{"compound": "In3BP4", "space_group": "Imm2", "method": "PBEsol", "unit cell volume [Å³]": 357.7, "number of atoms in the cell": 16, "volume per atom [Å³]": 22.36}
{"compound": "MoMgF8", "space_group": "P-1", "method": "r²SCAN+rVV10", "conventional cell volume [Å³]": 496.0, "number of formula units Z": 4}
{"compound": "L12 PbPd3", "method": "r²SCAN", "unit cell volume (Z = 1) [Å³]": 67.48}
{"compound": "AlVCl6", "space_group": "R-3", "method": "HSE06", "unit-cell volume (hexagonal axes, 24 atoms) [Å³]": 507.8}
{"compound": "PdPtFeTa", "space_group": "I-4m2", "method": "PBEsol", "cell volume [Å³]": 114.7, "number of atoms in the cell": 8, "volume per atom [Å³]": 14.34}
{"compound": "ZnAg2MgBa", "space_group": "Imm2", "method": "r²SCAN", "cell volume V (10 atoms) [Å³]": 246.5, "volume per atom [Å³]": 24.65}
{"compound": "Cr2Se3", "space_group": "R-3c", "method": "r²SCAN", "conventional cell volume (hexagonal axes) [Å³]": 601.2, "number of atoms in the cell": 30}
{"compound": "NbW2TiC4", "space_group": "Pmm2", "method": "SevenNet-l3i5 (machine-learned potential)", "volume of the unit cell (8 atoms) [Å³]": 85.92}
{"compound": "GeSiO4", "space_group": "Pmmm", "method": "MACE-MPA-0 (machine-learned potential)", "volume of the conventional unit cell [Å³]": 106.5, "number of formula units Z": 2, "volume per atom [Å³]": 8.879}
{"compound": "InS", "space_group": "P-6m2", "method": "rev-vdW-DF2", "volume of the unit cell [Å³]": 212.6, "number of atoms in the cell": 8}
{"compound": "V2Nb4C3", "space_group": "P31m", "method": "r²SCAN", "unit cell volume [Å³]": 117.6, "number of atoms in the cell": 9}
{"compound": "CuSbTe", "space_group": "Pmn2_1", "method": "r²SCAN", "volume of the conventional unit cell (6 atoms) [Å³]": 144.9, "volume per atom [Å³]": 24.16}
{"compound": "TiZrAl4O10", "space_group": "Amm2", "method": "LDA", "unit cell volume [Å³]": 331.1, "number of formula units Z": 2, "volume per atom [Å³]": 10.35}
{"compound": "Ta2VCo2Ru", "space_group": "C2/m", "method": "HSEsol", "cell volume [Å³]": 159.1, "number of formula units Z": 2}
{"compound": "ordered Hf0.5Zr0.5C", "space_group": "P-6m2", "method": "MACE-MPA-0 (machine-learned potential)", "unit cell volume [Å³]": 206.4, "number of atoms in the cell": 16, "volume per atom [Å³]": 12.90}
{"compound": "Tl3Pt2Ir3Te10", "space_group": "C2/m", "method": "r²SCAN", "volume of the conventional unit cell (36 atoms) [Å³]": 1092}
{"compound": "Br", "space_group": "C2/m", "method": "PET-OMat-S+D3(BJ) (machine-learned potential)", "conventional cell volume [Å³]": 132.3, "number of atoms in the cell": 4}
{"compound": "TiSiN2O", "space_group": "Cc", "method": "SevenNet-l3i5 (machine-learned potential)", "volume of the unit cell (Z = 4) [Å³]": 288.4, "volume per atom [Å³]": 14.42}
{"compound": "AlZr3C2 MAX phase", "method": "PET-MAD-S 1.6 (machine-learned potential)", "cell volume V [Å³]": 192.2, "number of formula units Z": 2}
{"compound": "Nb6CN2", "space_group": "P-31c", "method": "MACE-MPA-0 (machine-learned potential)", "unit cell volume (Z = 2) [Å³]": 250.6, "volume per atom [Å³]": 13.92}
{"compound": "Cr3AlO6", "space_group": "R3", "method": "PBE", "unit cell volume (hexagonal axes) [Å³]": 285.9, "number of formula units Z": 3}
{"compound": "PdAu4In", "space_group": "C2/m", "method": "PET-MAD-S 1.6 (machine-learned potential)", "volume of the unit cell (Z = 2) [Å³]": 212.8}
{"compound": "m-ZrO2", "method": "PBEsol", "unit cell volume [Å³]": 139.6, "number of atoms in the cell": 12, "volume per atom [Å³]": 11.63}
{"compound": "TaNaI6", "space_group": "C2/m", "method": "PET-MAD-S 1.6+D3(BJ) (machine-learned potential)", "cell volume V (16 atoms) [Å³]": 603.9}